Calculated properties

Calculations on ReSe₄V (P6̄m2) with r2SCAN+rVV10 (remark: another spin order may be lower) yield a total spin moment per formula unit of 1.55 μB.
With HSE06, we obtain for S₂Te₂VW (P3m1) (remark: another spin order may be lower) a total spin moment per formula unit of 1.01 μB.
With r2SCAN+rVV10, we obtain for As₄HgZn (F222) a total spin moment per formula unit of 0.00 μB.
Calculations on Al₁₅As₈Bi₈Os (C2) with r2SCAN+rVV10 (remark: the magnetic order is undecided) yield a total spin moment per formula unit of 0.99 μB.